Calculated properties

1. MnNi5Ga4 [P4/mmm]: DFT-r2SCAN cell volume V 120.3 Å³, number of formula units Z 1
2. Al3PAs2 [Imm2, orthorhombic]: PET-OMat-S (machine-learned potential) cell volume V (12 atoms) 271.2 Å³